formula  symmetry  method  result
Sn3Si  P-4m2  PET-OMAD-S (machine-learned potential)  cell volume (4 atoms) 122.6 Å³
rhombohedral NiPbSr3O6  R-3c  r²SCAN+U  unit cell volume (hexagonal axes, Z = 6) 928.6 Å³